Calculated properties

PBEsol predicts that SnGaFe$_{6}$ [P$\bar{6}$m2, #187] has a unit-cell volume (8 atoms) of 98.96 Å³.
r²SCAN+rVV10 predicts that Hf$_{4}$C$_{3}$F$_{2}$ [P$\bar{3}$m1, #164] has a volume of the conventional unit cell (9 atoms) of 116.1 Å³.
PBEsol gives Ni$_{3}$CoRu$_{2}$ [P3m1, #156] a volume of the conventional unit cell (Z = 1) of 69.78 Å³.
r2SCAN gives Cu2GeO3 [Cc] a conventional cell volume of 298.2 Å³ and a number of formula units Z of 4.
PBEsol predicts that GeAl$_{2}$ [P$\bar{3}$m1, #164] has a conventional cell volume (3 atoms) of 50.66 Å³.
LDA predicts that IrScMgSi [F$\bar{4}$3m, #216] has a cell volume of 236.0 Å³ and a number of formula units Z of 4.
r2SCAN gives Mn$_{2}$VP [Fm$\bar{3}$m, #225] a conventional cell volume (16 atoms) of 169.3 Å³.
r2SCAN predicts that MgCd2As2 [Ibca] has a volume of the conventional unit cell (Z = 16) of 2005 Å³ and a volume per atom of 25.06 Å³.